Computed values

RPA@r2SCAN gives LiScSSe [P3m1] (remark: doubtful: it includes the strain energy of another functional's geometry) an E_form of -1.92 eV per atom.
r2SCAN+U predicts that CrRhSnO6 [P42nm] has a shear modulus of 102 GPa, a modulus of elasticity of 265 GPa, a Poisson's coefficient ν of 0.30, a mass density of 6.36 g/cm3, a bulk modulus under hydrostatic loading of 221 GPa and a universal elastic anisotropy (AU) of 2.1.
r2SCAN predicts that DyRh4B4 [P42/nmc] has a B–B nearest-neighbor distance of 1.80 Å, a shortest Rh–B distance of 2.19 Å and a shortest Dy–Rh distance of 2.94 Å.
HSE06 predicts that NiAuIn [Imma] has a lowest optical phonon frequency at Γ (imaginary shown as negative) of 29.42 cm^-1.
MEAM (force field) gives Fe5CoNi [Cm] (-4.5% biaxial strain in the (100) plane) an elastic strain energy of 11.91 meV/atom and a mean in-plane stress σ∥ (positive = tensile) of 0.487 GPa.
r2SCAN+rVV10 predicts that Y4RuCl4 [C2/c] has a mean atomic volume of 25.9 Å³/atom.
r2SCAN+rVV10 with HSE06 band edges gives ZrO2(001) (P42/nmc) contacted by YAg(100) (Pm-3m) (remark: this method failed a lab check: a barrier's change between two metals on one substrate) an n-type barrier height of 0.86 eV and a p-type barrier height of 4.83 eV.
HSE06 predicts that Cs2ZnMgI2Br4 [I4/mmm] has a calculated min. direct gap of 2.332 eV and a hole effective mass mh* harmonically averaged over directions of 0.909 mₑ.
r2SCAN, with independent particles gives MnNi2 [Cmmm] an Im(ñ) of the film at 248 nm of 2.32 and a n_film(248 nm) of 1.56.
PET-MAD-S 1.6 (machine-learned potential) gives Ra2ZnSO6 [Fm-3m] a mean atomic volume of 12.5 Å³/atom.
r2SCAN+DMFT at 600 K with a fixed double counting gives FeNi2Ge2As [Pnma] (double counting: fixed, bands: r2scan, kelvin: 600) a magnetic-ion contribution to the states at the poorer edge of the DMFT gap (0 if there is no gap or a wide band sets it) of 0.00 %.
HSE06 gives LiCrBr4 [P2/m] a magnitude of the largest Cr magnetic moment within atomic spheres of 2.93 μ_B.